Computed values

* tetragonal MgSrZnN2 (#107): PBEsol unit cell volume 159.6 Å³, number of atoms in the cell 10
* orthorhombic Rb2NiSi2O6 (#20): PBE+U unit cell volume 695.6 Å³, number of formula units Z 4, volume per atom 15.81 Å³
* Sc2TaCo3 (Cmmm): r2SCAN unit cell volume (Z = 2) 181.7 Å³
* monoclinic Ag2SiTe3 (#9): r2SCAN unit cell volume 729.4 Å³, number of atoms in the cell 24
* tetragonal Ca2AsBr (#141): PBEsol unit cell volume (Z = 4) 429.1 Å³
* tetragonal LaCoGeH (#129): PBEsol unit cell volume 125.3 Å³, number of formula units Z 2, volume per atom 15.66 Å³
* monoclinic Ga6P3SbAs2 (#8): GFN1-xTB (tight binding) unit cell volume (Z = 2) 574.0 Å³, volume per atom 23.92 Å³
* MgCdH3F (Amm2): PBEsol unit cell volume (12 atoms) 137.3 Å³, volume per atom 11.44 Å³
* tetragonal Co2Pt8ZnCd (#139): PBEsol unit cell volume 346.0 Å³, number of formula units Z 2
* rhombohedral Hf2Nb2C3 (#166): r2SCAN unit cell volume (hexagonal axes) 277.0 Å³, number of formula units Z 3
* monoclinic ordered SnS0.25Te0.75 (#6): SevenNet-l3i5 (machine-learned potential) unit cell volume (8 atoms) 251.4 Å³, volume per atom 31.42 Å³
* tetragonal Ti5VAu2 (#115): PBEsol unit cell volume (8 atoms) 124.9 Å³
* trigonal Al2CrTe4 (#164): r2SCAN unit cell volume 216.7 Å³, number of atoms in the cell 7
* tetragonal LaB4 (#127): BEEF-vdW unit cell volume 224.0 Å³, number of formula units Z 4
* cubic Rb4MgI6 (#229): r2SCAN+rVV10 unit cell volume 1067 Å³, number of formula units Z 2, volume per atom 48.52 Å³
* tetragonal Cu3VO4 (#121): r2SCAN+U unit cell volume (16 atoms) 183.8 Å³, volume per atom 11.49 Å³